* PSeBr [P2₁/c, #14]: r²SCAN+rVV10 energy above the hull (EAH) 17 meV/atom, energy of cohesion 2.77 eV per atom, density 3.81 g/cc